* C12H16N2OS in P-1: hybrid DFT (HSE06) calculated minimum direct band gap 4.22 eV, calculated electronic band gap Eg with SOC included 4.18 eV